DFT results

According to PBEsol, a slab model of the (0001) surface of Mg<sub>2</sub>Sc<sub>3</sub>Pd<sub>4</sub> (about 9 Å thick, orientation given in the ordered crystal's axes, with hafnium in place of the outermost scandium) has a density of states within about 0.2 eV of the Fermi level of 0.834 states/eV per atom.
At the MS-B86bl level, RhMnBaP2 in I-4m2 shows a density of states within about 0.2 eV of the Fermi level of 0.541 states/eV per atom.
At the LDA level, Pd<sub>5</sub>Ag<sub>2</sub>Te in I4mm, no. 107 (-2.4% axial strain in the [001] direction) shows a density of states within about 0.2 eV of the Fermi level of 0.461 states/eV per atom.
According to PBEsol, LuB<sub>2</sub>C<sub>2</sub> in P4/mbm, no. 127 (lattice fixed to that of YB<sub>2</sub>C<sub>2</sub>) has a density of states within about 0.2 eV of the Fermi level of 0.168 states/eV per atom.
At the r²SCAN level, AuBe5-type ZrCu<sub>5</sub> shows a density of states within about 0.2 eV of the Fermi level of 0.537 states/eV per atom, a Drude plasma energy (mean over directions) of 4.195 eV and a resistivity times mean free path, ρλ (mean over directions) of 11.15 10⁻¹⁶ Ω m².
At the OFR2 level, Ti<sub>2</sub>WSn in Cmcm, no. 63 shows a density of states within about 0.2 eV of the Fermi level of 0.380 states/eV per atom.
According to LDA (VWN), Sr2CuPd3P4 in P-4m2 has a density of states within about 0.2 eV of the Fermi level of 0.360 states/eV per atom.
At the rVV10 level, NbWSSe<sub>3</sub> in P3m1, no. 156 (2 GPa) shows a density of states within about 0.2 eV of the Fermi level of 0.487 states/eV per atom.
According to r²SCAN, MnRh<sub>5</sub>Cu<sub>2</sub> in I4/mmm, no. 139 ((100) biaxial strain, ε = +0.8%) has a density of states within about 0.2 eV of the Fermi level of 1.105 states/eV per atom, a spin polarisation near the Fermi level of 39.30 %, a largest spin moment on one atom of 3.733 μB, an energy relative to the unstrained cell of 1.301 meV/atom and a mean in-plane stress, positive in tension of 1.991 GPa.
At the r²SCAN level, Zr<sub>2</sub>Ru<sub>3</sub>GeSi<sub>3</sub> in Amm2, no. 38 (lattice fixed to that of Zr<sub>2</sub>Ru<sub>3</sub>PdSi<sub>3</sub>) shows a density of states within about 0.2 eV of the Fermi level of 0.443 states/eV per atom.
At the PBEsol level, Cu<sub>2</sub>HgPbS<sub>4</sub> in I-42m, no. 121 ((001) biaxial strain, ε = +1%) shows a density of states within about 0.2 eV of the Fermi level of 0.292 states/eV per atom, an energy relative to the unstrained cell of 0.767 meV/atom and a mean in-plane stress, positive in tension of 0.576 GPa.
According to PBEsol+SOC, TiW5Si4 in P4/mmm has a density of states within about 0.2 eV of the Fermi level of 0.781 states/eV per atom.
At the PBEsol level, ZrNb<sub>3</sub>CrN<sub>5</sub> in R3m, no. 160 shows a density of states within about 0.2 eV of the Fermi level of 0.439 states/eV per atom, a spin polarisation near the Fermi level of -8.00 % and a largest spin moment on one atom of 2.080 μB.
According to r²SCAN, TaZnAl<sub>2</sub> in P4/mmm, no. 123 has a density of states within about 0.2 eV of the Fermi level of 0.387 states/eV per atom, a mean Fermi velocity of 6.608 10⁵ m/s, a shear modulus (Hill average) of 84.69 GPa, a Young's modulus (Hill average) of 211.5 GPa, an energy relative to the I4/mmm structure of 20.41 meV/atom and a Poisson's ratio (Hill average) of 0.248.
At the revTPSS level, In<sub>5</sub>PSb<sub>4</sub> in R3m, no. 160 shows a density of states within about 0.2 eV of the Fermi level of 0.044 states/eV per atom.
At the r2SCAN+rVV10 level, MoSe<sub>2</sub> in C2/m, no. 12 (lattice fixed to that of MoTe<sub>2</sub>) shows a density of states within about 0.2 eV of the Fermi level of 0.405 states/eV per atom.
At the r²SCAN level, LaCu<sub>4</sub> in I4/mmm, no. 139 shows a density of states within about 0.2 eV of the Fermi level of 0.410 states/eV per atom, a Drude plasma energy (mean over directions) of 5.005 eV, a Drude plasma energy (in the basal plane) of 5.251 eV, a Drude plasma energy (along c) of 4.473 eV, a resistivity times mean free path, ρλ (mean over directions) of 13.43 10⁻¹⁶ Ω m² and a resistivity times mean free path, ρλ (in the basal plane) of 12.37 10⁻¹⁶ Ω m².
At the optB88-vdW level, MoTi3CN in Amm2 shows a density of states within about 0.2 eV of the Fermi level of 0.533 states/eV per atom.
According to LDA, TaVSn in Imma, no. 74 has a density of states within about 0.2 eV of the Fermi level of 0.809 states/eV per atom.
According to r2SCAN+SOC, Ti<sub>5</sub>V<sub>3</sub> in P4/mmm, no. 123 has a density of states within about 0.2 eV of the Fermi level of 1.951 states/eV per atom.
According to MS-PBEl, TiCo<sub>2</sub>B<sub>4</sub> in Immm, no. 71 has a density of states within about 0.2 eV of the Fermi level of 0.358 states/eV per atom.
At the HSE06 level, HfB(100) in Cmcm, no. 63 (film thickness 10.5 Å) shows a density of states within about 0.2 eV of the Fermi level of 0.307 states/eV per atom.
At the LDA (VWN) level, TaCu2Al in P4mm shows a density of states within about 0.2 eV of the Fermi level of 0.389 states/eV per atom and a mean Fermi velocity of 5.656 10⁵ m/s.
At the r²SCAN level, Zr<sub>5</sub>In in Cmmm, no. 65 shows a density of states within about 0.2 eV of the Fermi level of 1.113 states/eV per atom.
According to r²SCAN, Mg<sub>4</sub>Au<sub>2</sub>In in R-3m, no. 166 has a density of states within about 0.2 eV of the Fermi level of 0.326 states/eV per atom.
According to LDA, AuAg<sub>2</sub>Sn in I-4m2, no. 119 has a density of states within about 0.2 eV of the Fermi level of 0.242 states/eV per atom, a mean Fermi velocity of 9.150 10⁵ m/s, a Drude plasma energy (mean over directions) of 6.064 eV, a Drude plasma energy (in the basal plane) of 6.330 eV, a Drude plasma energy (along c) of 5.495 eV and a resistivity times mean free path, ρλ (mean over directions) of 15.59 10⁻¹⁶ Ω m².
According to PBEsol, Hf2Ta2CN in Cmmm has a density of states within about 0.2 eV of the Fermi level of 0.415 states/eV per atom, a Drude plasma energy (mean over directions) of 4.312 eV and a resistivity times mean free path, ρλ (mean over directions) of 13.93 10⁻¹⁶ Ω m².
At the r2SCAN+D3(BJ) level, Sc<sub>2</sub>ZnAl in P4/mmm, no. 123 ((110) biaxial strain, ε<sub>∥</sub> = +3%, ε<sub>⊥</sub> = 0) shows a density of states within about 0.2 eV of the Fermi level of 0.596 states/eV per atom, a mean Fermi velocity of 3.833 10⁵ m/s, an energy relative to the unstrained cell of 21.32 meV/atom and a mean in-plane stress, positive in tension of 5.670 GPa.
According to PBEsol, Ag<sub>3</sub>InSn<sub>3</sub>Bi in Pmm2, no. 25 has a density of states within about 0.2 eV of the Fermi level of 0.441 states/eV per atom.
According to PBEsol, YAgAs in P-6m2 (on the lattice of YPdAs) has a density of states within about 0.2 eV of the Fermi level of 0.523 states/eV per atom, a mean Fermi velocity of 4.656 10⁵ m/s, a Drude plasma energy (mean over directions) of 4.135 eV, a Drude plasma energy (in the basal plane) of 4.107 eV, a Drude plasma energy (along c) of 4.190 eV and a resistivity times mean free path, ρλ (mean over directions) of 14.45 10⁻¹⁶ Ω m².
At the AM05 level, Cu<sub>5</sub>Pd in R32, no. 155 shows a density of states within about 0.2 eV of the Fermi level of 0.345 states/eV per atom.
According to r²SCAN, Al3Rh2 in P-3m1 has a density of states within about 0.2 eV of the Fermi level of 0.545 states/eV per atom.